Calculated properties

Compound; Symmetry; Method; Result
Ba2CaAmO6; P2_1/c; DFT (r2SCAN); "volume of the unit cell 321.0 Å³; number of atoms in the cell 20"
SnGeSeTe; Pmc2_1; rev-vdW-DF2; "volume of the unit cell 224.8 Å³; number of formula units Z 2"
Pd3PtAl3Ge; R3; DFT-PBEsol; "unit cell volume (hexagonal axes) 347.1 Å³; number of formula units Z 3"
Ce3Tl; Pm-3m; DFT (r2SCAN); "unit cell volume 118.1 Å³; number of atoms in the cell 4; volume per atom 29.52 Å³"
SrPdAl3; I4mm; DFT-PBEsol; "unit cell volume 205.1 Å³; number of atoms in the cell 10"
NiPdAl2Pb2; P-4m2; DFT-PBEsol; "unit-cell volume 117.1 Å³; number of atoms in the cell 6; volume per atom 19.52 Å³"
Pd2Pt7CuSb2; Cmmm; DFT (r2SCAN); "unit-cell volume 389.5 Å³; number of formula units Z 2"
VW2Mo2; C2/m; DFT (r2SCAN); "unit-cell volume 152.7 Å³; number of atoms in the cell 10"